Formula; Space group; System; Method; Result
La3Pd2CuAl3; P-62m, No. 189; -; r2SCAN; "field gradient Vzz (Al) 0.55 ×10²¹ V/m²; field gradient's asymmetry (Al) 0.27; quadrupole coupling size (Al) 1.95 MHz; highest NQR line (Al) 0.577 MHz"
Bi2O2S; Pnnm, No. 58; Bi 4f core-level photoemission, reference: bismuth, in space group 166; r2SCAN; "binding energy from the valence band top 157.59 eV; binding energy shift 0.59 eV; initial state part of the shift -0.23 eV; screening part of the shift 0.82 eV"
Sr4Mg3; I4/mmm, No. 139; -; r2SCAN; mean interband ε2 from 800 to 2500 nm 30
In2SnTe; I-42d, No. 122; holes; HSE06 + spin-orbit coupling; "Seebeck coefficient at 600 K (doping 1e+18 per cm³) -22 μV/K; Seebeck coefficient at 600 K (doping 1e+19 per cm³) 315 μV/K; Seebeck coefficient at 600 K (doping 1e+20 per cm³) 168 μV/K; Seebeck coefficient at 600 K (doping 1e+21 per cm³) 64 μV/K"
CsKInBi; R3m; -; LDA; electron effective mass 0.42 electron masses
CeRhGe3; I4mm; -; r2SCAN; magnetic moment 0.00 μB per atom
Na3TaSe2S2; Fmm2, No. 42; -; HSE06; calculated band gap 2.68 eV
chalcopyrite ZnGeP2; I-42d, No. 122; +1% biaxial strain in the (110) plane; HSEsol+SOC; lowest optical phonon at the zone centre (negative if imaginary) 101.1 cm⁻¹